When the cesium rubidium indium iodide CsRbIn2I8 (space group R-3, no. 148) is calculated with r2SCAN+rVV10, the 5p orbital population per Cs atom (occupied states) is 6.0, the occupied Cs 5p band center relative to the valence band maximum is -7.27 eV, the 4p orbital population per Rb atom (occupied states) is 6.0, the occupied Rb 4p band center relative to the valence band maximum is -9.85 eV, the 5s orbital population per In atom (occupied states) is 1.0 and the occupied In 5s band center relative to the valence band maximum is -5.51 eV.